Computed values

Within r2SCAN with spin–orbit coupling, CB electrons in Y2CrO6 (C2/c, #15) (remark: The electrons are so heavy that they may hop rather than move in bands, which the calculation assumes) is found to have a peak τ-scaled power factor σS²/τ at room temperature of 7.4 ×10¹⁰ W/(m K² s), a peak τ-scaled power factor σS²/τ at 600 K of 13 ×10¹⁰ W/(m K² s) and a peak τ-scaled power factor σS²/τ at 900 K of 14 ×10¹⁰ W/(m K² s).
CB electrons in ErCl3 (C2/m, #12) was studied in HSE06 hybrid DFT, where its peak τ-scaled power factor σS²/τ at room temperature equals 15 ×10¹⁰ W/(m K² s), its peak τ-scaled power factor σS²/τ at 600 K equals 33 ×10¹⁰ W/(m K² s) and its peak τ-scaled power factor σS²/τ at 900 K equals 45 ×10¹⁰ W/(m K² s).
Within r2SCAN with spin–orbit coupling, CB electrons in CaZnAsF (P4/nmm, #129) is found to have a maximum PF/τ at room temperature with a Seebeck coefficient of at least 100 μV/K in magnitude of 3.6 ×10¹⁰ W/(m K² s), a maximum PF/τ at 600 K with a Seebeck coefficient of at least 100 μV/K in magnitude of 14 ×10¹⁰ W/(m K² s) and a maximum PF/τ at 900 K with a Seebeck coefficient of at least 100 μV/K in magnitude of 49 ×10¹⁰ W/(m K² s).
Within r2SCAN with spin–orbit coupling, holes in AlAsS3 (C2/m) (remark: The undoped crystal's own electrons and holes change the coefficient by 10 μV/K or more up to 10¹⁸ per cm³ at 900 K, and the second set's often at heavier doping and lower temperature too. Those values hang on the gap, and on giving electrons and holes the same relaxation time. r2SCAN usually makes a gap too narrow. HSE06 gives these bands a gap of 1.98 eV) is found to have a peak τ-scaled power factor σS²/τ at room temperature of 19 ×10¹⁰ W/(m K² s), a peak τ-scaled power factor σS²/τ at 600 K of 28 ×10¹⁰ W/(m K² s) and a peak τ-scaled power factor σS²/τ at 900 K of 36 ×10¹⁰ W/(m K² s).